Calculated properties

compound & space group & theory & remark & result \\
\hline
Mg2Sn2PAs3 & Amm2 & r²SCAN & - & unit cell volume 865.8 Å³; number of atoms in the cell 32 \\
rhombohedral Ba$_4$ScCrW$_2$O$_{12}$ & R-3m, No. 166 & SCAN & - & unit-cell volume (hexagonal axes, Z = 3) 790.2 Å³ \\
orthorhombic Li$_2$ZnAl$_2$S$_5$ & Pna2$_1$, No. 33 & r²SCAN & - & volume of the conventional unit cell 793.2 Å³; number of formula units Z 4 \\
cubic V$_6$SiAs & Pm-3, No. 200 & BLYP & - & volume of the unit cell 109.3 Å³; number of formula units Z 1 \\
KCaZrNbO6 & F-43m & AM05 & - & volume of the unit cell 530.6 Å³; number of formula units Z 4 \\
hexagonal TbCuGe & P6$_3$mc, No. 186 & r²SCAN & - & unit-cell volume 114.6 Å³; number of atoms in the cell 6 \\
thortveitite-type In$_2$Ge$_2$O$_7$ & - & HSEsol & - & conventional cell volume (Z = 2) 278.5 Å³; volume per atom 12.66 Å³ \\
cubic Cs$_2$NaMoF$_6$ & Fm-3m, No. 225 & Hartree-Fock & - & cell volume V (40 atoms) 750.2 Å³; volume per atom 18.76 Å³ \\
α-Tl & - & GGA-PBEsol & doubtful: the k-mesh, or the interpolation on it, may be too coarse & unit cell volume 58.70 Å³; number of atoms in the cell 2 \\
triclinic HgOsCl$_5$ & P-1, No. 2 & r²SCAN+rVV10 & - & volume of the conventional unit cell 354.8 Å³; number of atoms in the cell 14; volume per atom 25.34 Å³ \\
MnCoSi & P-62m & r²SCAN & - & volume of the conventional unit cell (9 atoms) 108.0 Å³; volume per atom 12.00 Å³ \\
FrRb2Ag3P2 & R-3m & rev-vdW-DF2 & - & unit-cell volume (hexagonal axes) 700.7 Å³; number of atoms in the cell 24 \\
ZrNi4Pd & F-43m & SevenNet-l3i5 (machine-learned potential) & - & unit cell volume 313.7 Å³; number of formula units Z 4 \\
monoclinic W$_2$S$_3$ & P2$_1$/m, No. 11 & r²SCAN & - & unit cell volume (10 atoms) 166.7 Å³; volume per atom 16.67 Å³ \\
tetragonal Al$_4$Si & I4/m, No. 87 & SCAN+rVV10 & - & cell volume 156.4 Å³; number of formula units Z 2 \\
LiBe2GaO4 & I-42m & r²SCAN & - & volume of the conventional unit cell (Z = 2) 135.8 Å³; volume per atom 8.490 Å³ \\
tetragonal Ag$_2$ZnO$_2$ & P4$_3$2$_1$2, No. 96 & r²SCAN & - & conventional cell volume 282.6 Å³; number of formula units Z 4 \\
tetragonal GdRh$_2$Si$_2$ & I4/mmm, No. 139 & vdW-DF-cx & - & unit cell volume (Z = 2) 162.5 Å³ \\
tetragonal Y$_2$O$_2$ClBr & P4mm, No. 99 & GGA-PBEsol & - & unit cell volume 109.5 Å³; number of formula units Z 1; volume per atom 18.24 Å³ \\
LiSn2C4 & Amm2 & GGA-PBE & - & volume of the unit cell 219.4 Å³; number of atoms in the cell 14; volume per atom 15.67 Å³ \\
B8O11Cl2 & Cmc21 & r²SCAN & - & unit cell volume 755.2 Å³; number of formula units Z 4; volume per atom 8.990 Å³ \\
monoclinic Pb$_2$Sn$_2$S$_3$Se & Cm, No. 8 & N12 & - & volume of the conventional unit cell 416.2 Å³; number of formula units Z 2 \\
rhombohedral Pt$_3$C & R-3c, No. 167 & GGA-PBEsol & - & unit-cell volume (hexagonal axes) 317.2 Å³; number of atoms in the cell 24 \\
rhombohedral Ge$_2$BiSbTe$_5$ & R3m, No. 160 & optB88-vdW & - & unit-cell volume (hexagonal axes, 27 atoms) 902.7 Å³ \\
orthorhombic MgY$_3$Pd$_2$CuAl$_2$ & Amm2, No. 38 & PET-MAD-S 1.6 (machine-learned potential) & - & cell volume V (Z = 2) 366.4 Å³; volume per atom 20.35 Å³ \\
Laves phase CsBi$_2$ & Fd-3m, No. 227 & PBE+D3 & - & conventional cell volume (Z = 8) 906.5 Å³ \\
NaIrF6 & R-3m & SevenNet-0 (machine-learned potential) & - & conventional cell volume (hexagonal axes, Z = 3) 346.3 Å³ \\
zinc-blende GaSb & - & DFT-LDA & - & cell volume (Z = 4) 221.0 Å³ \\
trigonal Ge$_3$SeS$_5$ & P31m, No. 157 & r²SCAN+rVV10 & - & cell volume V (9 atoms) 183.3 Å³; volume per atom 20.37 Å³ \\
trigonal CaZn$_2$P$_2$ & P-3m1, No. 164 & PBE0 & - & volume of the conventional unit cell (Z = 1) 96.20 Å³ \\
monoclinic FePd$_2$Ni$_4$ & C2/m, No. 12 & GGA-PBEsol & - & unit cell volume 165.9 Å³; number of atoms in the cell 14; volume per atom 11.85 Å³ \\
hexagonal NaPt$_3$B & P6/mmm, No. 191 & PET-OMat-S (machine-learned potential) & - & conventional cell volume 151.3 Å³; number of formula units Z 2; volume per atom 15.13 Å³ \\